Simulation summary

HfTi2Re [Immm]; PBEsol; unit cell volume (Z = 2) 136.3 Å³; volume per atom 17.04 Å³
LaRh [Cmcm]; rev-vdW-DF2; unit-cell volume (Z = 4) 186.2 Å³
Mg4Cd4S4Te3Se [Imm2]; PBEsol; volume of the conventional unit cell (32 atoms) 880.2 Å³; volume per atom 27.51 Å³
TiSeS [P2_1/m]; r2SCAN+D4; unit cell volume (Z = 2) 126.5 Å³
Pd3Co2In2 [C2/m]; PBEsol; volume of the unit cell 208.3 Å³; number of atoms in the cell 14; volume per atom 14.88 Å³
Mg2BeBN3 [P6_3/mmc]; SevenNet-0 (machine-learned potential); unit-cell volume (14 atoms) 152.2 Å³
Sr(OH)2 [Cmc21]; r2SCAN+rVV10; unit cell volume 226.4 Å³; number of formula units Z 4
ThTiO4 [I4_1/amd]; r²SCAN; conventional cell volume (Z = 4) 357.8 Å³
RhCu [Cmmm]; r²SCAN; conventional cell volume (4 atoms) 52.17 Å³; volume per atom 13.04 Å³
Mn2ZnGa [I4/mmm]; r²SCAN; unit-cell volume 112.4 Å³; number of atoms in the cell 8
Ca2CuSnGeAs [P6_3mc]; r²SCAN; volume of the conventional unit cell (12 atoms) 277.9 Å³; volume per atom 23.16 Å³
NaLa2TlS4 [P2/m]; HSE06; cell volume 223.1 Å³; number of formula units Z 1
berthierite (FeSb2S4) [Pnma]; B3LYP; cell volume (Z = 4) 728.0 Å³
Cs2ZnClF3 [Pnma]; r²SCAN; unit cell volume (28 atoms) 692.7 Å³; volume per atom 24.74 Å³
CsSr2Ir2Si7 [Cmcm]; r²SCAN; volume of the conventional unit cell 1016 Å³; number of atoms in the cell 48
Co3Zn [Fm-3m]; r²SCAN; cell volume V 181.4 Å³; number of atoms in the cell 16
CaZnCl4 [I4_1/a]; r²SCAN; volume of the unit cell (24 atoms) 561.3 Å³; volume per atom 23.39 Å³
HfSi3O8 [C222]; SevenNet-l3i5 (machine-learned potential); unit-cell volume (Z = 2) 241.6 Å³
lithium tungstate-I; PBE+D3; cell volume (hexagonal axes, Z = 18) 1707 Å³
ferroelectric sodium nitrite; r²SCAN; cell volume (Z = 2) 103.7 Å³; volume per atom 12.96 Å³
Na2IrF6 (sodium hexafluoroiridate(IV)) [P-31m]; r²SCAN; unit cell volume (Z = 1) 118.8 Å³; volume per atom 13.20 Å³
Ag4CdHgSn2S4Se4 [P1]; optPBE-vdW; cell volume V 438.6 Å³; number of formula units Z 1
Cs2Li2Cd2TeSe3 [C2]; PBEsol; volume of the unit cell 576.5 Å³; number of formula units Z 2
K2ThSnSeS3 [Pm]; PBEsol; unit cell volume 224.6 Å³; number of atoms in the cell 8
DyRh2PtB [P4/mmm]; PBEsol+U; unit cell volume 73.18 Å³; number of formula units Z 1
EuY2Se3 [P-3m1]; r2SCAN+rVV10; unit-cell volume 149.2 Å³; number of formula units Z 1
Rb2NbBr6 [Fm-3m]; BEEF-vdW; unit cell volume (36 atoms) 1304 Å³
Mg2SO [P4/mmm]; PBE+D3(BJ); unit-cell volume (Z = 1) 54.55 Å³; volume per atom 13.64 Å³
CsAgCrF6 [Imma]; r2SCAN+rVV10; unit cell volume (36 atoms) 571.7 Å³; volume per atom 15.88 Å³
Mg4Mn4Si3Ge [I4mm]; HSE06 (remark: not the ground state; doubtful); unit cell volume (24 atoms) 435.6 Å³
Sn2GeSiO6 [R3]; r2SCAN+rVV10; unit cell volume (hexagonal axes) 418.4 Å³; number of atoms in the cell 30
SrAuAs [P6_3/mmc]; vdW-DF-C09; unit cell volume (6 atoms) 146.4 Å³